First-principles data

With r2SCAN+U, we obtain for CsLiPuBr6 (P-31c) a calculated least direct gap of 1.42 eV and a calculated band gap with spin-orbit coupling of 1.47 eV.

With r2SCAN+U, we obtain for NiInGaF₆(112̄0) surface (P312, no. 149) (F-terminated, with F and F beneath) an empty surface states below conduction bottom of 0.47 eV and a tensile surface stress averaged over directions of 0.2 N/m.

With SevenNet-l3i5 (machine-learned potential), we obtain for half-Heusler MgAuSn (F4̄3m, no. 216) a lowest optical phonon at the zone centre (negative if imaginary) of 117.5 cm⁻¹.

Calculations on RhAu₅ (C2/m, no. 12) with hybrid DFT (HSE06) yield a volume of 17 Å³/atom.

Calculations on LaCe₂PbSn₆ (Cmmm, no. 65) with DFT (r2SCAN) yield an electrons per atom (filled shells, Sn 5s) of 1.5, a band centre from the Fermi level (filled shells, Sn 5s) of -7.00 eV, an electrons per atom (filled shells, Sn 5p) of 2.5 and a band centre from the Fermi level (filled shells, Sn 5p) of -2.29 eV.

With r2SCAN+rVV10, we obtain for Cs₂PaPuS₄ (P2/m, no. 10) a site moments (Pa) of 1.02 μB and a site moments (Pu) of 5.00 μB.

With DFT (r2SCAN), we obtain for TiNiPtGa (F4̄3m, no. 216) a unscreened plasma energy of free electrons of 3.88 eV, a lowest plasmon of 15.08 eV, a sunlight absorbed by an opaque piece of 48 %, a daylight through a 10 nm film of 23 % and a mean interband ε2 from 800 to 2500 nm of 28.

Calculations on Ba₂CoPtN (P4/mmm, no. 123) (cell parameters taken from Ca₂CoPtN) with DFT (PBEsol) yield a density of states within about 0.2 eV of the Fermi level of 0.338 states/eV per atom, an elastic constant C11 of 339.7 GPa, an elastic constant C12 of 102.2 GPa, an elastic constant C13 of 124.0 GPa, an elastic constant C33 of 432.6 GPa and an elastic constant C44 of 41.85 GPa.

Calculations on KSnAsTe₃ (P2₁/m, no. 11) with r2SCAN+rVV10 yield a volume of 34 Å³/atom.

With DFT (r2SCAN), we obtain for YIr₄Ga₆(001) surface (I4̄2m, no. 121) (film 4.6 angstroms in thickness) a work function of 4.9 eV.

With hybrid DFT (HSE06), we obtain for BaLa₂Zn₃(110) surface (P4/mmm, no. 123) (film 10.7 angstroms in thickness) a calculated band gap of 0.0 eV.

With r2SCAN shifted to the HSE06 gap, we obtain for ZnInGaO₄ (R3m, no. 160) an onset of direct absorption at 1 per μm of 3.08 eV, a calculated onset above band gap of 0.07 eV, an onset of direct absorption at 10 per μm of 4.67 eV, a direct absorption at 589 nm of 0.00 per μm and an efficiency of an ideal solar cell 0.5 μm thick by direct absorption of 3.4 %.